CsYb2Br5 [I4/mcm], gap: own, wavelength: 589, thickness: 500 by r²SCAN+rVV10 with independent particles and r²SCAN+rVV10's gap, at long wavelengths → independent-particle refractive index in the long-wavelength limit 2.05, zero-frequency birefringence at the independent-particle level 0.102
monoclinic CsLiCd3O4 [Cm, #8], gap: HSE06, wavelength: 450, thickness: 500 by r²SCAN with independent particles and HSE06's gap, at long wavelengths → independent-particle refractive index in the long-wavelength limit 2.06, zero-frequency birefringence at the independent-particle level 0.029
monoclinic Ba(N3)Cl [P2_1/m, #11], gap: HSE06, wavelength: 589, thickness: 500 by r²SCAN with independent particles and HSE06's gap, at long wavelengths → independent-particle refractive index in the long-wavelength limit 1.85, zero-frequency birefringence at the independent-particle level 0.537
monoclinic Ba2(O2)F2 [C2/m, #12], gap: HSE06, wavelength: 589, thickness: 500 by r²SCAN with independent particles and HSE06's gap, at long wavelengths → independent-particle refractive index in the long-wavelength limit 1.65, zero-frequency birefringence at the independent-particle level 0.078
rhombohedral Ge2TeSe [R-3m, #166], gap: G0W0, wavelength: 1064, thickness: 500 by r²SCAN with independent particles and G0W0's gap, at long wavelengths → independent-particle refractive index in the long-wavelength limit 4.41, zero-frequency birefringence at the independent-particle level 1.049
hexagonal CaIn2P2 [P6_3/mmc, #194], gap: HSE06, wavelength: 589, thickness: 500 by r²SCAN with independent particles and HSE06's gap, at long wavelengths → independent-particle refractive index in the long-wavelength limit 3.17, zero-frequency birefringence at the independent-particle level 0.184
monoclinic InSn2SbO8 [C2/m, #12], gap: HSE06, wavelength: 589, thickness: 500 by r²SCAN with independent particles and HSE06's gap, at long wavelengths → independent-particle refractive index in the long-wavelength limit 1.94, zero-frequency birefringence at the independent-particle level 0.077
monoclinic In2Se2S [Cc, #9], gap: own, wavelength: 589, thickness: 500 by PBEsol with independent particles and PBEsol's gap, at long wavelengths → independent-particle refractive index in the long-wavelength limit 2.93, zero-frequency birefringence at the independent-particle level 0.016
rhombohedral LiGeCl3 [R-3, #148], gap: HSE06, wavelength: 589, thickness: 500 by r²SCAN with independent particles and HSE06's gap, at long wavelengths → independent-particle refractive index in the long-wavelength limit 1.80, zero-frequency birefringence at the independent-particle level 0.024
rhombohedral CaSn(BO3)2 [R-3, #148], gap: HSE06, wavelength: 589, thickness: 500 by r²SCAN with independent particles and HSE06's gap, at long wavelengths → independent-particle refractive index in the long-wavelength limit 1.72, zero-frequency birefringence at the independent-particle level 0.074; vs experiment: refractive index = 1.66 (nordenskiöldine, at 589 nm, along c), size of the birefringence = 0.118 (nordenskioldine)
orthorhombic Rb2GeI2Br2 [Fmm2, #42], gap: HSE06, wavelength: 589, thickness: 500 by r²SCAN+rVV10 with independent particles and HSE06's gap, at long wavelengths → independent-particle refractive index in the long-wavelength limit 2.21, zero-frequency birefringence at the independent-particle level 0.129
hexagonal BaHfS3 [P6_3mc, #186], gap: HSE06, wavelength: 589, thickness: 500 by r²SCAN with independent particles and HSE06's gap, at long wavelengths → independent-particle refractive index in the long-wavelength limit 2.68, zero-frequency birefringence at the independent-particle level 0.210
monoclinic ZnNH [Cc, #9], gap: G0W0, wavelength: 589, thickness: 500 by r²SCAN with independent particles and G0W0's gap, at long wavelengths → independent-particle refractive index in the long-wavelength limit 2.03, zero-frequency birefringence at the independent-particle level 0.134
triclinic Ag2WO4 [P1, #1], gap: HSE06, wavelength: 589, thickness: 500 by r²SCAN with independent particles and HSE06's gap, at long wavelengths → independent-particle refractive index in the long-wavelength limit 2.16, zero-frequency birefringence at the independent-particle level 0.041
Cs2AgSbCl6 double perovskite [Fm-3m], gap: HSE06, wavelength: 589, thickness: 500 by r²SCAN+rVV10 with independent particles and HSE06's gap, at long wavelengths → independent-particle refractive index in the long-wavelength limit 2.07, zero-frequency birefringence at the independent-particle level 0.000
triclinic Na2(BF4)(BH4) [P1, #1], gap: G0W0, wavelength: 157, thickness: 500 by r²SCAN with independent particles and G0W0's gap, at long wavelengths → independent-particle refractive index in the long-wavelength limit 1.37, zero-frequency birefringence at the independent-particle level 0.011
rhombohedral RbTaB6O12 [R-3c, #167], gap: HSE06, wavelength: 173, thickness: 500 by r²SCAN+rVV10 with independent particles and HSE06's gap, at long wavelengths → independent-particle refractive index in the long-wavelength limit 1.68, zero-frequency birefringence at the independent-particle level 0.102
cubic Ca(OH)F [P2_13, #198], gap: HSE06, wavelength: 193, thickness: 500 by r²SCAN with independent particles and HSE06's gap, at long wavelengths → independent-particle refractive index in the long-wavelength limit 1.54, zero-frequency birefringence at the independent-particle level 0.000
cubic MoO3 [Pm-3m, #221], gap: HSE06, wavelength: 589, thickness: 500 by r²SCAN with independent particles and HSE06's gap, at long wavelengths → independent-particle refractive index in the long-wavelength limit 3.12, zero-frequency birefringence at the independent-particle level 0.000; vs experiment: MoO3 (Pnma): refractive index = 2.3
orthorhombic Ge2SCl2 [Cmcm, #63], gap: own, wavelength: 589, thickness: 500 by r²SCAN with independent particles and r²SCAN's gap, at long wavelengths → independent-particle refractive index in the long-wavelength limit 2.57, zero-frequency birefringence at the independent-particle level 1.197
orthorhombic YScS3 [Cmcm, #63], gap: HSE06, wavelength: 589, thickness: 500 by PBEsol with independent particles and HSE06's gap, at long wavelengths → independent-particle refractive index in the long-wavelength limit 2.85, zero-frequency birefringence at the independent-particle level 0.085